First-principles data

Rh2ZnAl intermetallic (P4/mmm, No. 123); DFT-r2SCAN; nearest-neighbour Rh–Al distance 2.56 Å; nearest-neighbour Rh–Zn distance 2.60 Å
uranium copper arsenide (UCuAs2) (P4/nmm, No. 129), biaxially strained by +0.5% in the (001) plane; DFT-HSE06; calculated band gap E_g 0.00 eV
YPt2Be2 intermetallic (I4/mmm, No. 139); DFT (LDA); magnetic moment per atom 0.00 μ_B/atom
magnesium platinum phosphide (MgPtP) (P-6m2, No. 187); SevenNet-l3i5 (machine-learned potential); minimum optical phonon frequency ω_min at the Γ point (imaginary modes negative) -26.30 cm-1
amorphous Ta0.74Mg0.19Al0.07O2.15; r2SCAN+rVV10 (remark: a learned potential made the glass); c_v (harmonic, 500 K) 0.393 kJ/(kg K); c_v (harmonic, 600 K) 0.408 kJ/(kg K)
CuAsSe2 (Pnma); r2SCAN+rVV10; calculated band gap E_g 0.33 eV
strontium copper fluoride (SrCuF6) (R-3m, No. 166), (11-20) surface plane, outermost layer 2 F, subsurface SrCuF2; DFT-r2SCAN (remark: The work function lies outside the usual range, so it may be wrong); direction-averaged surface stress (tensile positive) 0.6 N/m
Cd5S4Se (I4/m, No. 87), uniaxial strain ε = -1% along [001]; vdW-DF-C09; strain energy E_s 0.879 meV atom⁻¹; longitudinal stress in uniaxial tension (+) or compression (−) -1.408 GPa
beta-magnesium sulphate, Cu interstitial (Cu_i), defect formation energy minimized over growth conditions; r2SCAN with HSE06 band edges (remark: further charges may be stable); defect formation energy at mid-gap 2.33 eV
PdAg4 intermetallic (C2/m, No. 12); DFT-r2SCAN; electron occupation of the 4d subshell per palladium atom 9.6; Pd 4d-band center vs. E_F (occupied states) -2.12 eV; electron occupation of the 4d subshell per silver atom 9.9; Ag 4d-band center vs. E_F (occupied states) -4.63 eV
fluorite-type HgF2(100)/tetragonal BaCu2O2(001) interface; r2SCAN+rVV10; work per unit area to separate the interface into two free surfaces 1.75 J/m²; shortest interfacial contact distance 1.92 Å
ScTaPt2 intermetallic (Amm2, No. 38); DFT-r2SCAN; electric field gradient V_zz at Sc 4.00 ×10²¹ V/m²; EFG asymmetry parameter η at the Sc site 0.41; Sc NQCC (absolute value) 21.3 MHz; highest Sc NQR frequency 4.49 MHz
SrB2PtO6 (R-3, No. 148), biaxially strained by +3% in the (11-20) plane; HSE06+BSE; optical gap (lowest bright exciton) 3.408 eV
Mg3Zn2O5 (C2/m); DFT-HSE06; lattice parameter a 9.929 Å; lattice constant b 2.994 Å; c 7.325 Å; crystal density 4.973 g/cm3; average nearest-neighbour interatomic distance 2.106 Å; β angle of the conventional unit cell 119.5 deg
cobalt gallium aluminum sulfide (CoGaAlS4) (P4_122, No. 91); DFT-r2SCAN; avg. Bader charge (Co) 1.02 e; avg. Bader charge (Ga) 1.31 e; avg. Bader charge (Al) 2.37 e; avg. Bader charge (S) -1.18 e
In2SnMoO8 (Cmmm); DFT-r2SCAN; ΔE_f -1.86 eV per atom